Within HSE06 hybrid DFT, Au2Sc (space group I4/mmm, no. 139) is found to have a volume of the unit cell (6 atoms) of 110.3 Å³.
Ruddlesden–Popper Sn2Sr3O7 (space group Cmc21, no. 36) was studied in r2SCANh, where its unit-cell volume equals 675.8 Å³ and its number of formula units Z equals 4.